Simulation summary

Formula, Space group, Theory, Remark, Result
TiMo3S2Se4Te2, P3m1, rev-vdW-DF2, -, cell volume V 251.6 Å³; number of formula units Z 1
TiTaMo2, F-43m, PET-OMat-S (machine-learned potential), -, unit cell volume (16 atoms) 262.2 Å³
MgAl2GeO6, "P-3m1, #164", rev-vdW-DF2, -, conventional cell volume (Z = 1) 106.7 Å³
Lu2Zn17, R-3m, r2SCAN, -, unit cell volume (hexagonal axes) 863.6 Å³; number of atoms in the cell 57
Nb5Cu4Si4, I4/m, r2SCAN, -, unit cell volume (Z = 2) 372.1 Å³; volume per atom 14.31 Å³
GaAl3PAs3, "R3m, #160", GFN1-xTB (tight binding), -, conventional cell volume (hexagonal axes) 529.1 Å³; number of formula units Z 3
CsHg, "P-1, #2", r2SCAN, -, unit cell volume (8 atoms) 390.5 Å³
CdS2, "Pnnm, #58", r2SCAN, -, cell volume V 131.0 Å³; number of formula units Z 2
InRuGa, "Cmcm, #63", r2SCAN, doubtful, unit cell volume (12 atoms) 197.1 Å³; volume per atom 16.43 Å³
Zr2Si, I4/mcm, LDA, -, cell volume (Z = 4) 222.1 Å³
Cs2CaMnBr6, "P-3m1, #164", r²SCAN+rVV10, -, unit cell volume (10 atoms) 339.3 Å³
Ba2Mn2Sb3Bi, "I4mm, #107", PBE, -, unit-cell volume (16 atoms) 500.5 Å³